Computed values

HSE predicts that hydrogen in an interstitial position (Hᵢ) in CaIr₂P₂ (P3₂21) has a (1+/0) CTL above the VBM of 0.72 eV and a (1+/0) CTL below the CBM of 0.00 eV. r²SCAN gives Ca₂Au₃Ga (Pmm2) an interband contribution to ε2 at 0.5 eV of 52, an interband contribution to ε2 at 0.75 eV of 48, an interband contribution to ε2 at 1 eV of 32, an interband contribution to ε2 at 1.25 eV of 25, an interband contribution to ε2 at 1.5 eV of 13 and an interband contribution to ε2 at 2 eV of 8.3. r2SCAN+rVV10 gives the (101̄4) surface of AgSbTe₂ (R3̄m) (AgSbTe₂ termination above AgSbTe₂) a mean tensile surface stress (τ11 + τ22)/2 of 0.3 N/m. r2SCAN+SOC gives electron carriers in MgCdZn₂O₄ (I4̄2m) a (PF/τ)_max (300 K) of 1.9 ×10¹⁰ W/(m K² s), a (PF/τ)_max (600 K) of 5.3 ×10¹⁰ W/(m K² s) and a (PF/τ)_max (900 K) of 9.6 ×10¹⁰ W/(m K² s).